First-principles data

When monoclinic As1 Mn1 Te4 (#10) is calculated with r²SCAN+rVV10, the Mn 3d partial density of states at the Fermi level per eV per Mn atom is 0.26, the As 4s partial density of states at the Fermi level per eV per As atom is 0.14, the As 4p partial density of states at the Fermi level per eV per As atom is 0.10, the Te 5s partial density of states at the Fermi level per eV per Te atom is 0.010 and the Te 5p partial density of states at the Fermi level per eV per Te atom is 0.64.
We ran DFT-r2SCAN on rhombohedral Al6 Au1 Si4 Y2 (#166) and found that its Y 4d partial density of states at the Fermi level per eV per Y atom is 0.53, its Au 5d partial density of states at the Fermi level per eV per Au atom is 0.023, its Al 3p partial density of states at the Fermi level per eV per Al atom is 0.12 and its Si 3p partial density of states at the Fermi level per eV per Si atom is 0.11.
When tetragonal Ag2 In2 Li2 Sc1 Y1 (#115) is calculated with DFT-r2SCAN, the Y 4d partial density of states at the Fermi level per eV per Y atom is 0.45, the Sc 3d partial density of states at the Fermi level per eV per Sc atom is 0.54, the Ag 4d partial density of states at the Fermi level per eV per Ag atom is 0.022, the In 5s partial density of states at the Fermi level per eV per In atom is 0.002 and the In 5p partial density of states at the Fermi level per eV per In atom is 0.084.
We ran DFT-r2SCAN on tetragonal Hf1 Ru4 Zr5 (#123) and found that its Hf 5d partial density of states at the Fermi level per eV per Hf atom is 0.75, its Zr 4d partial density of states at the Fermi level per eV per Zr atom is 0.39 and its Ru 4d partial density of states at the Fermi level per eV per Ru atom is 0.21.
When cubic Al1 Mn2 Ta1 (#225) is calculated with DFT-r2SCAN, the Mn 3d partial density of states at the Fermi level per eV per Mn atom is 0.64, the Ta 5d partial density of states at the Fermi level per eV per Ta atom is 0.41 and the Al 3p partial density of states at the Fermi level per eV per Al atom is 0.23.
We ran DFT-r2SCAN on tetragonal Co2 In1 Ta2 (#127) and found that its Ta 5d partial density of states at the Fermi level per eV per Ta atom is 0.35, its Co 3d partial density of states at the Fermi level per eV per Co atom is 0.23, its In 5s partial density of states at the Fermi level per eV per In atom is 0.007 and its In 5p partial density of states at the Fermi level per eV per In atom is 0.11.
When tetragonal As4 Ba10 O3 (#139) is calculated with r²SCAN+rVV10, the Ba 5d partial density of states at the Fermi level per eV per Ba atom is 0.69, the As 4s partial density of states at the Fermi level per eV per As atom is 0.007, the As 4p partial density of states at the Fermi level per eV per As atom is 0.081 and the O 2p partial density of states at the Fermi level per eV per O atom is 0.011.
We ran DFT-r2SCAN on monoclinic Au5 Sn2 Sr2 (#12) and found that its Sr 4d partial density of states at the Fermi level per eV per Sr atom is 0.41, its Au 5d partial density of states at the Fermi level per eV per Au atom is 0.073, its Sn 5s partial density of states at the Fermi level per eV per Sn atom is 0.065 and its Sn 5p partial density of states at the Fermi level per eV per Sn atom is 0.62.
When monoclinic Ag2 Ca1 F8 Ir1 (#10) is calculated with DFT-r2SCAN, the Ag 4d partial density of states at the Fermi level per eV per Ag atom is 0.55, the Ca 3d partial density of states at the Fermi level per eV per Ca atom is 0.004, the Ir 5d partial density of states at the Fermi level per eV per Ir atom is 1.56 and the F 2p partial density of states at the Fermi level per eV per F atom is 0.13.
When CaAgSb (P63/mmc) is calculated with r²SCAN+rVV10, the Ca 3d partial density of states at the Fermi level per eV per Ca atom is 0.030, the Ag 4d partial density of states at the Fermi level per eV per Ag atom is 0.004, the Sb 5s partial density of states at the Fermi level per eV per Sb atom is 0.002 and the Sb 5p partial density of states at the Fermi level per eV per Sb atom is 0.009.
When trigonal Al8 La1 Y3 (#156) is calculated with DFT-r2SCAN, the La 5d partial density of states at the Fermi level per eV per La atom is 0.82, the La 4f partial density of states at the Fermi level per eV per La atom is 0.078, the Y 4d partial density of states at the Fermi level per eV per Y atom is 0.90 and the Al 3p partial density of states at the Fermi level per eV per Al atom is 0.28.
When orthorhombic Ga2 Ir1 Zn1 (#63) is calculated with DFT-r2SCAN, the Ir 5d partial density of states at the Fermi level per eV per Ir atom is 0.50, the Zn 3d partial density of states at the Fermi level per eV per Zn atom is 0.014, the Ga 4s partial density of states at the Fermi level per eV per Ga atom is 0.038 and the Ga 4p partial density of states at the Fermi level per eV per Ga atom is 0.31.
When trigonal Mo1 W2 (#164) is calculated with DFT-r2SCAN, the W 5d partial density of states at the Fermi level per eV per W atom is 0.36 and the Mo 4d partial density of states at the Fermi level per eV per Mo atom is 0.40.
We ran DFT-r2SCAN on orthorhombic Fe5 Si3 (#55) and found that its Fe 3d partial density of states at the Fermi level per eV per Fe atom is 0.70 and its Si 3p partial density of states at the Fermi level per eV per Si atom is 0.12.
We ran DFT-r2SCAN on orthorhombic Au4 Ca3 Zn4 (#71) and found that its Ca 3d partial density of states at the Fermi level per eV per Ca atom is 0.42, its Au 5d partial density of states at the Fermi level per eV per Au atom is 0.047 and its Zn 3d partial density of states at the Fermi level per eV per Zn atom is 0.006.
When Ti3Ni2Pd2P4 (Pm) is calculated with DFT-r2SCAN, the Ti 3d partial density of states at the Fermi level per eV per Ti atom is 0.51, the Ni 3d partial density of states at the Fermi level per eV per Ni atom is 0.22, the Pd 4d partial density of states at the Fermi level per eV per Pd atom is 0.091 and the P 3p partial density of states at the Fermi level per eV per P atom is 0.073.
When LuAg6O8Cl (Fm-3m) is calculated with DFT-r2SCAN, the Ag 4d partial density of states at the Fermi level per eV per Ag atom is 0.63, the Lu 5d partial density of states at the Fermi level per eV per Lu atom is 0.13, the Lu 4f partial density of states at the Fermi level per eV per Lu atom is 0.022, the Cl 3p partial density of states at the Fermi level per eV per Cl atom is 0.15 and the O 2p partial density of states at the Fermi level per eV per O atom is 0.56.
When tetragonal Fe1 Ni2 Ti3 (#123) is calculated with DFT-r2SCAN, the Ti 3d partial density of states at the Fermi level per eV per Ti atom is 0.79, the Fe 3d partial density of states at the Fermi level per eV per Fe atom is 0.45 and the Ni 3d partial density of states at the Fermi level per eV per Ni atom is 0.57.
We ran r²SCAN+U on monoclinic Cu1 La2 O6 Rh1 (#11) and found that its La 5d partial density of states at the Fermi level per eV per La atom is 0.025, its La 4f partial density of states at the Fermi level per eV per La atom is 0.011, its Cu 3d partial density of states at the Fermi level per eV per Cu atom is 0.072, its Rh 4d partial density of states at the Fermi level per eV per Rh atom is 0.89 and its O 2p partial density of states at the Fermi level per eV per O atom is 0.14.
When tetragonal Ba2 Ge1 Pd4 Sn3 (#115) is calculated with DFT-r2SCAN, the Ba 5d partial density of states at the Fermi level per eV per Ba atom is 0.53, the Pd 4d partial density of states at the Fermi level per eV per Pd atom is 0.27, the Sn 5s partial density of states at the Fermi level per eV per Sn atom is 0.052, the Sn 5p partial density of states at the Fermi level per eV per Sn atom is 0.70, the Ge 4s partial density of states at the Fermi level per eV per Ge atom is 0.053 and the Ge 4p partial density of states at the Fermi level per eV per Ge atom is 0.55.
We ran r²SCAN+U on Sr2NiNbO6 (I4/m) and found that its Sr 4d partial density of states at the Fermi level per eV per Sr atom is 0.001, its Ni 3d partial density of states at the Fermi level per eV per Ni atom is 0.22, its Nb 4d partial density of states at the Fermi level per eV per Nb atom is 0.021 and its O 2p partial density of states at the Fermi level per eV per O atom is 0.11.
When Ce4O4S3 (Pbam) is calculated with DFT-r2SCAN, the Ce 5d partial density of states at the Fermi level per eV per Ce atom is 0.040, the Ce 4f partial density of states at the Fermi level per eV per Ce atom is 3.15, the O 2p partial density of states at the Fermi level per eV per O atom is 0.017 and the S 3p partial density of states at the Fermi level per eV per S atom is 0.053.
We ran DFT-r2SCAN on tetragonal Ga1 Pd4 Sr2 Zn3 (#115) and found that its Sr 4d partial density of states at the Fermi level per eV per Sr atom is 0.47, its Pd 4d partial density of states at the Fermi level per eV per Pd atom is 0.17, its Zn 3d partial density of states at the Fermi level per eV per Zn atom is 0.007, its Ga 4s partial density of states at the Fermi level per eV per Ga atom is 0.061 and its Ga 4p partial density of states at the Fermi level per eV per Ga atom is 0.82.
We ran DFT-r2SCAN on Ba6Au5 (Immm) and found that its Ba 5d partial density of states at the Fermi level per eV per Ba atom is 1.02 and its Au 5d partial density of states at the Fermi level per eV per Au atom is 0.051.
We ran DFT-r2SCAN on MgMoSn4 (I4/mcm) and found that its Mo 4d partial density of states at the Fermi level per eV per Mo atom is 1.95, its Sn 5s partial density of states at the Fermi level per eV per Sn atom is 0.055 and its Sn 5p partial density of states at the Fermi level per eV per Sn atom is 0.50.
When orthorhombic Hf2 Ir1 N1 Zr1 (#63) is calculated with DFT-r2SCAN, the Hf 5d partial density of states at the Fermi level per eV per Hf atom is 0.44, the Zr 4d partial density of states at the Fermi level per eV per Zr atom is 0.43, the Ir 5d partial density of states at the Fermi level per eV per Ir atom is 0.48 and the N 2p partial density of states at the Fermi level per eV per N atom is 0.046.
When Ni5Pt3 (Cmmm) is calculated with DFT-r2SCAN, the Ni 3d partial density of states at the Fermi level per eV per Ni atom is 1.50 and the Pt 5d partial density of states at the Fermi level per eV per Pt atom is 0.57.
When monoclinic Sc3 Se4 (#12) is calculated with DFT-r2SCAN, the Sc 3d partial density of states at the Fermi level per eV per Sc atom is 0.69 and the Se 4p partial density of states at the Fermi level per eV per Se atom is 0.051.
When tetragonal C1 Fe1 Mg1 Y2 (#123) is calculated with DFT-r2SCAN, the Y 4d partial density of states at the Fermi level per eV per Y atom is 0.92, the Fe 3d partial density of states at the Fermi level per eV per Fe atom is 0.69 and the C 2p partial density of states at the Fermi level per eV per C atom is 0.12.
We ran DFT-r2SCAN on SrMg4Ni (Pmma) and found that its Sr 4d partial density of states at the Fermi level per eV per Sr atom is 0.96 and its Ni 3d partial density of states at the Fermi level per eV per Ni atom is 0.49.
We ran DFT-r2SCAN on hexagonal C2 Nb4 S1 Zn1 (#187) and found that its Nb 4d partial density of states at the Fermi level per eV per Nb atom is 0.80, its Zn 3d partial density of states at the Fermi level per eV per Zn atom is 0.023, its C 2p partial density of states at the Fermi level per eV per C atom is 0.085 and its S 3p partial density of states at the Fermi level per eV per S atom is 0.12.
We ran DFT-r2SCAN on orthorhombic Ag1 Rh1 Sr2 (#38) and found that its Sr 4d partial density of states at the Fermi level per eV per Sr atom is 0.20, its Rh 4d partial density of states at the Fermi level per eV per Rh atom is 0.32 and its Ag 4d partial density of states at the Fermi level per eV per Ag atom is 0.028.